Task: estimate the HSE06+SOC result for Tl2HgGeTe4 in I-42m.
Answer: undoped Seebeck coefficient at room temperature in the density-of-states scattering model -439 μV K⁻¹, undoped Seebeck coefficient at 600 K in the density-of-states scattering model -236 μV K⁻¹ and undoped Seebeck coefficient at 900 K in the density-of-states scattering model -159 μV K⁻¹

Q: What does HSE06+SOC give for CsCl-type AlIr?
A: The undoped Seebeck coefficient at room temperature in the density-of-states scattering model is 7 μV K⁻¹, the undoped Seebeck coefficient at 600 K in the density-of-states scattering model is 22 μV K⁻¹ and the undoped Seebeck coefficient at 900 K in the density-of-states scattering model is 45 μV K⁻¹.

Q: What does HSE06+SOC give for Pt₂Tl₂O₇ pyrochlore?
A: The undoped Seebeck coefficient at 900 K in the density-of-states scattering model is -916 μV K⁻¹.

Task: estimate the r2SCAN+SOC result for tetragonal Ru₅Ta₃B₂ in P4/mbm (remark: The undoped crystal's own electrons and holes change the coefficient by 10 μV/K or more up to 10²¹ per cm³ at 300 K, up to 10²¹ at 600 K and up to 10²¹ at 900 K, and the second set's often at heavier doping and lower temperature too. Those values, of which some even have their sign reversed, hang on the overlap, and on giving electrons and holes the same relaxation time. r2SCAN can close a real gap. HSE06 gives these bands no gap).
Answer: undoped Seebeck coefficient at room temperature in the density-of-states scattering model -7 μV K⁻¹, undoped Seebeck coefficient at 600 K in the density-of-states scattering model -16 μV K⁻¹ and undoped Seebeck coefficient at 900 K in the density-of-states scattering model -17 μV K⁻¹

Task: estimate the r2SCAN+SOC result for orthorhombic SrGeSe₂ in Pmc2₁ (remark: The undoped crystal's own electrons and holes change the coefficient by 10 μV/K or more up to 10¹⁸ per cm³ at 900 K, and the second set's often at heavier doping and lower temperature too. Those values hang on the gap, and on giving electrons and holes the same relaxation time. r2SCAN usually makes a gap too narrow. HSE06 gives these bands a gap of 1.07 eV).
Answer: undoped Seebeck coefficient at 600 K in the density-of-states scattering model -633 μV K⁻¹ and undoped Seebeck coefficient at 900 K in the density-of-states scattering model -481 μV K⁻¹

Q: What does HSE06+SOC give for monoclinic CaP₂ in P2₁/c?
A: The undoped Seebeck coefficient at 900 K in the density-of-states scattering model is 444 μV K⁻¹.

Task: estimate the HSE06+SOC result for orthorhombic MgSrGe in Pnma.
Answer: undoped Seebeck coefficient at room temperature in the density-of-states scattering model -318 μV K⁻¹, undoped Seebeck coefficient at 600 K in the density-of-states scattering model -155 μV K⁻¹ and undoped Seebeck coefficient at 900 K in the density-of-states scattering model -57 μV K⁻¹

Task: estimate the r2SCAN+SOC result for triclinic RuSi₄P₄ in P1.
Answer: undoped Seebeck coefficient at 900 K in the density-of-states scattering model -646 μV K⁻¹

Task: estimate the HSE06+SOC result for Bi4In2S9 in P-3c1.
Answer: undoped Seebeck coefficient at 600 K in the density-of-states scattering model -422 μV K⁻¹ and undoped Seebeck coefficient at 900 K in the density-of-states scattering model -264 μV K⁻¹

Q: What does r2SCAN+SOC give for tetragonal ordered Ba₀.₅Sr₀.₅AgSeF in P4mm?
A: The undoped Seebeck coefficient at 900 K in the density-of-states scattering model is -844 μV K⁻¹.

Q: What does r2SCAN+SOC give for Cu4TiTe4 in I-42m (remark: The undoped crystal's own electrons and holes change the coefficient by 10 μV/K or more up to 10¹⁹ per cm³ at 900 K, and the second set's often at heavier doping and lower temperature too. Those values hang on the gap, and on giving electrons and holes the same relaxation time. r2SCAN usually makes a gap too narrow. HSE06 gives these bands a gap of 1.47 eV)?
A: The undoped Seebeck coefficient at 600 K in the density-of-states scattering model is -70 μV K⁻¹ and the undoped Seebeck coefficient at 900 K in the density-of-states scattering model is 5 μV K⁻¹.

Task: estimate the r2SCAN+SOC result for HfTi2Pd4Sb4 in I-42m (remark: The undoped crystal's own electrons and holes change the coefficient by 10 μV/K or more up to 10¹⁸ per cm³ at 600 K and up to 10¹⁹ at 900 K, and the second set's often at heavier doping and lower temperature too. Those values hang on the gap, and on giving electrons and holes the same relaxation time).
Answer: undoped Seebeck coefficient at 600 K in the density-of-states scattering model 123 μV K⁻¹ and undoped Seebeck coefficient at 900 K in the density-of-states scattering model 63 μV K⁻¹

Q: What does r2SCAN+SOC give for tetragonal YAsOSe₂ in P4/nmm (remark: The undoped crystal's own electrons and holes change the coefficient by 10 μV/K or more up to 10¹⁸ per cm³ at 300 K, up to 10¹⁹ at 600 K and up to 10²⁰ at 900 K, and the second set's often at heavier doping and lower temperature too. Those values, of which some even have their sign reversed, hang on the gap, and on giving electrons and holes the same relaxation time. r2SCAN usually makes a gap too narrow)?
A: The undoped Seebeck coefficient at room temperature in the density-of-states scattering model is 222 μV K⁻¹.

Q: What does HSE06+SOC give for triclinic ordered GeSe₀.₈₇₅S₀.₁₂₅ in P-1?
A: The undoped Seebeck coefficient at 900 K in the density-of-states scattering model is -402 μV K⁻¹.

Task: estimate the r2SCAN+SOC result for AuSn2As3 in Cc (remark: The undoped crystal's own electrons and holes change the coefficient by 10 μV/K or more up to 10²⁰ per cm³ at 300 K, up to 10²⁰ at 600 K and up to 10²¹ at 900 K, and the second set's often at heavier doping and lower temperature too. Those values, of which some even have their sign reversed, hang on the overlap, and on giving electrons and holes the same relaxation time. r2SCAN can close a real gap. HSE06 gives these bands no gap).
Answer: undoped Seebeck coefficient at room temperature in the density-of-states scattering model -21 μV K⁻¹, undoped Seebeck coefficient at 600 K in the density-of-states scattering model -37 μV K⁻¹ and undoped Seebeck coefficient at 900 K in the density-of-states scattering model -43 μV K⁻¹

Task: estimate the r2SCAN+SOC result for SrAg2GeSe2S2 in C2 (remark: The undoped crystal's own electrons and holes change the coefficient by 10 μV/K or more up to 10¹⁸ per cm³ at 900 K, and the second set's often at heavier doping and lower temperature too. Those values hang on the gap, and on giving electrons and holes the same relaxation time. r2SCAN usually makes a gap too narrow. HSE06 gives these bands a gap of 1.09 eV).
Answer: undoped Seebeck coefficient at room temperature in the density-of-states scattering model -508 μV K⁻¹, undoped Seebeck coefficient at 600 K in the density-of-states scattering model -134 μV K⁻¹ and undoped Seebeck coefficient at 900 K in the density-of-states scattering model -16 μV K⁻¹

Q: What does HSE06+SOC give for tetragonal Cu₉SbAs₂S₁₂ in I-42m?
A: The undoped Seebeck coefficient at room temperature in the density-of-states scattering model is -730 μV K⁻¹, the undoped Seebeck coefficient at 600 K in the density-of-states scattering model is -363 μV K⁻¹ and the undoped Seebeck coefficient at 900 K in the density-of-states scattering model is -230 μV K⁻¹.

Q: What does HSE06+SOC give for monoclinic ordered CdSiAs₁.₅P₀.₅ in C2?
A: The undoped Seebeck coefficient at 900 K in the density-of-states scattering model is -649 μV K⁻¹.

Q: What does r2SCAN+SOC give for Ho2Mo2C3 in C2/m (remark: The undoped crystal's own electrons and holes change the coefficient by 10 μV/K or more up to 10²¹ per cm³ at 300 K, up to 10²¹ at 600 K and up to 10²¹ at 900 K, and the second set's often at heavier doping and lower temperature too. Those values, of which some even have their sign reversed, hang on the overlap, and on giving electrons and holes the same relaxation time. r2SCAN can close a real gap)?
A: The undoped Seebeck coefficient at room temperature in the density-of-states scattering model is 0 μV K⁻¹, the undoped Seebeck coefficient at 600 K in the density-of-states scattering model is -1 μV K⁻¹ and the undoped Seebeck coefficient at 900 K in the density-of-states scattering model is 0 μV K⁻¹.

Task: estimate the r2SCAN+SOC result for Bi4Se5S in C2/m (remark: The undoped crystal's own electrons and holes change the coefficient by 10 μV/K or more up to 10²⁰ per cm³ at 300 K, up to 10²¹ at 600 K and up to 10²¹ at 900 K, and the second set's often at heavier doping and lower temperature too. Those values, of which some even have their sign reversed, hang on the overlap, and on giving electrons and holes the same relaxation time. r2SCAN can close a real gap. HSE06 gives these bands a gap of 0.07 eV).
Answer: undoped Seebeck coefficient at room temperature in the density-of-states scattering model -64 μV K⁻¹, undoped Seebeck coefficient at 600 K in the density-of-states scattering model -75 μV K⁻¹ and undoped Seebeck coefficient at 900 K in the density-of-states scattering model -82 μV K⁻¹

Q: What does r2SCAN+SOC give for LaCuMg2S4 in Cmcm?
A: The undoped Seebeck coefficient at 900 K in the density-of-states scattering model is -756 μV K⁻¹.

Task: estimate the r2SCAN+SOC result for rhombohedral ordered Hg₀.₂Cd₀.₈S in R3m (remark: The undoped crystal's own electrons and holes change the coefficient by 10 μV/K or more up to 10¹⁸ per cm³ at 900 K, and the second set's often at heavier doping and lower temperature too. Those values hang on the gap, and on giving electrons and holes the same relaxation time. r2SCAN usually makes a gap too narrow. HSE06 gives these bands a gap of 1.54 eV).
Answer: undoped Seebeck coefficient at 600 K in the density-of-states scattering model -767 μV K⁻¹ and undoped Seebeck coefficient at 900 K in the density-of-states scattering model -507 μV K⁻¹

Task: estimate the HSE06+SOC result for orthorhombic Sn₂Al₂Sr₃ in Immm.
Answer: undoped Seebeck coefficient at room temperature in the density-of-states scattering model -7 μV K⁻¹ and undoped Seebeck coefficient at 900 K in the density-of-states scattering model 3 μV K⁻¹

Q: What does r2SCAN+SOC give for rhombohedral RhAgSe₂ in R-3m (remark: The undoped crystal's own electrons and holes change the coefficient by 10 μV/K or more up to 10¹⁸ per cm³ at 300 K, up to 10²⁰ at 600 K and up to 10²⁰ at 900 K, and the second set's often at heavier doping and lower temperature too. Those values, of which some even have their sign reversed, hang on the gap, and on giving electrons and holes the same relaxation time. r2SCAN usually makes a gap too narrow. HSE06 gives these bands a gap of 0.70 eV)?
A: The undoped Seebeck coefficient at room temperature in the density-of-states scattering model is -584 μV K⁻¹, the undoped Seebeck coefficient at 600 K in the density-of-states scattering model is -331 μV K⁻¹ and the undoped Seebeck coefficient at 900 K in the density-of-states scattering model is -247 μV K⁻¹.